Simulation summary

| Crystal | Space group | Functional | Magnetic moment per atom [μB per atom] |
|---|---|---|---|
| LiSi<sub>2</sub>As<sub>3</sub> | Cmc2<sub>1</sub>, #36 | DFT-r2SCAN | 0.00 |
| TiAg<sub>3</sub>LiSe<sub>4</sub> | P-43m, #215 | r2SCAN+rVV10 | 0.00 |
| BaGeBr6 | R-3 | rev-vdW-DF2 | 0.00 |
| Hf3AlC2 MAX phase | P63/mmc | DFT-r2SCAN | 0.00 |
| Bi<sub>2</sub>RbCsO<sub>4</sub> | C2, #5 | DFT-r2SCAN | 0.00 |
| AgTlP<sub>2</sub>Se<sub>6</sub> | P-31c, #163 | DFT-r2SCAN | 0.00 |
| RuBa<sub>2</sub>Cl<sub>6</sub> | Fm-3m, #225 | r2SCAN+rVV10 | 0.00 |
| Th2SiN4 | P21/m | DFT-r2SCAN | 0.00 |
| BeW | Pm-3m, #221 | DFT-PBE | 0.00 |
| Si<sub>3</sub>O<sub>7</sub>H<sub>2</sub> | C2, #5 | r2SCAN+rVV10 | 0.00 |
| Al<sub>4</sub>RuMoLi<sub>2</sub> | P4/mmm, #123 | DFT-r2SCAN | 0.00 |
| RhBaO<sub>3</sub> | Pnma, #62 | DFT-PBE | 0.00 |
| ZrAl2B4 | Immm | DFT-PBEsol | 0.00 |
| GaAgCs<sub>2</sub>F<sub>6</sub> | P6<sub>3</sub>mc, #186 | r2SCAN+rVV10 | 0.00 |
| KCdP | Pnma | HSE06+D3 | 0.00 |
| Cs3VS4 | I-43m | r2SCAN+rVV10 | 0.00 |
| Cr<sub>3</sub>Mg<sub>4</sub>O<sub>13</sub> | I-42m, #121 | DFT-PBE | 0.00 |
| ZrO2 | P42/nmc | DFT-PBE | 0.00 |
| ZrHCl | R-3m | DFT-PBE | 0.00 |
| YMnAsO | P4/nmm | DFT-r2SCAN | 0.00 |
| PbBaO<sub>2</sub> | C2/c, #15 | DFT-r2SCAN | 0.00 |
| NbBiS<sub>2</sub> | P-6m2, #187 | r2SCAN+rVV10 | 0.00 |
| OsCsO<sub>3</sub>N | C2/m, #12 | DFT-PBE | 0.00 |
| calcium ferrite-type Al<sub>2</sub>CaO<sub>4</sub> | - | DFT-r2SCAN | 0.00 |
| GeS | P63mc | r2SCAN+D4 | 0.00 |
| MnTiAs<sub>2</sub> | P-3m1, #164 | DFT-r2SCAN | 1.05 |
| Al<sub>2</sub>PtNi | Fm-3m, #225 | DFT-PBE | 0.00 |
| SiTe<sub>2</sub>O<sub>6</sub> | P2<sub>1</sub>/c, #14 | DFT-PBE | 0.00 |
| Sc<sub>3</sub>LuCs<sub>4</sub>O<sub>8</sub> | P1, #1 | DFT-r2SCAN | 0.00 |
| IrSrH<sub>7</sub> | P2<sub>1</sub>2<sub>1</sub>2<sub>1</sub>, #19 | r2SCAN+rVV10 | 0.00 |
| LiB<sub>3</sub>O<sub>5</sub> | P1, #1 | r2SCAN0 | 0.00 |
| Sc<sub>2</sub>CaO<sub>4</sub> | Fd-3m, #227 | DFT-r2SCAN | 0.00 |